Calculated properties

We ran r2SCAN meta-GGA on orthorhombic cerium actinium nitride (CeAc3N4) in #31 and found that its N(E_F) with SOC is 0.36 per eV per atom.
We ran r2SCAN meta-GGA on MnAu in P4/mmm and found that its N(E_F) with SOC is 0.34 per eV per atom.
We ran r2SCAN+rVV10 on monoclinic manganese tin telluride (MnSnTe4) in #10 and found that its N(E_F) with SOC is 0.45 per eV per atom.
When triclinic tantalum molybdenum selenide (TaMo4Se10) in #1 is calculated with r2SCAN+rVV10, the N(E_F) with SOC is 0.28 per eV per atom.
We ran r2SCAN meta-GGA on orthorhombic La2Ir2In intermetallic in #71 and found that its N(E_F) with SOC is 0.77 per eV per atom.
We ran r2SCAN meta-GGA on hexagonal Y3Pt2ZnIn3 intermetallic in #189 and found that its N(E_F) with SOC is 0.36 per eV per atom.
We ran r2SCAN+U on FeIrO5 in P-1 and found that its N(E_F) with SOC is 0.33 per eV per atom.
When tetragonal Hf4Mn intermetallic in #87 is calculated with r2SCAN meta-GGA, the N(E_F) with SOC is 0.82 per eV per atom and the cohesive energy including spin-orbit coupling is 5.45 eV atom⁻¹.
When L21 Au2ZrIn is calculated with r2SCAN meta-GGA, the N(E_F) with SOC is 0.31 per eV per atom.
We ran r2SCAN meta-GGA on LaCu4Au in F-43m and found that its N(E_F) with SOC is 0.38 per eV per atom.
We ran r2SCAN meta-GGA on Rh5AuIn4 in P4/mmm and found that its N(E_F) with SOC is 0.39 per eV per atom.
When orthorhombic Y6C4Te in #63 is calculated with r2SCAN meta-GGA, the N(E_F) with SOC is 0.22 per eV per atom.
When IrS2 (Pnma) is measured, the cohesive energy is 4.77 eV per atom. We ran r2SCAN meta-GGA on monoclinic iridium sulfide (IrS2) in #12 and found that its N(E_F) with SOC is 0.36 per eV per atom and its cohesive energy including spin-orbit coupling is 4.55 eV atom⁻¹.
We ran r2SCAN meta-GGA on Zr5TaSb2 in I4/mcm and found that its N(E_F) with SOC is 0.81 per eV per atom.
When monoclinic Sc4Mg3Bi intermetallic in #12 is calculated with r2SCAN meta-GGA, the N(E_F) with SOC is 0.78 per eV per atom.
When monoclinic Fe4Pd3Pt2 intermetallic in #12 is calculated with r2SCAN meta-GGA, the N(E_F) with SOC is 0.67 per eV per atom.
When LaHfNbIr2 in I-4m2 is calculated with r2SCAN meta-GGA, the N(E_F) with SOC is 0.55 per eV per atom and the cohesive energy including spin-orbit coupling is 6.59 eV atom⁻¹.
When TaZn2 in P63/mmc is calculated with r2SCAN meta-GGA, the N(E_F) with SOC is 0.32 per eV per atom and the cohesive energy including spin-orbit coupling is 3.64 eV atom⁻¹.
We ran r2SCAN meta-GGA on monoclinic rubidium yttrium neptunium oxide (Rb2YNp3O12) in #12 and found that its N(E_F) with SOC is 0.55 per eV per atom.
When monoclinic ytterbium chromium carbide (Yb2Cr2C3) in #12 is calculated with r2SCAN meta-GGA, the N(E_F) with SOC is 0.94 per eV per atom.
We ran r2SCAN+rVV10 on tetragonal potassium thallium silver chloride (K2TlAgCl5) in #123 and found that its N(E_F) with SOC is 0.23 per eV per atom.
We ran r2SCAN meta-GGA on orthorhombic La2PtZn3 intermetallic in #25 and found that its N(E_F) with SOC is 0.66 per eV per atom and its cohesive energy including spin-orbit coupling is 3.54 eV atom⁻¹.
When orthorhombic Zn2Sn intermetallic in #63 is calculated with r2SCAN meta-GGA, the N(E_F) with SOC is 0.31 per eV per atom.
When Ba4PtZn3 in Pmm2 is calculated with r2SCAN meta-GGA, the N(E_F) with SOC is 0.86 per eV per atom.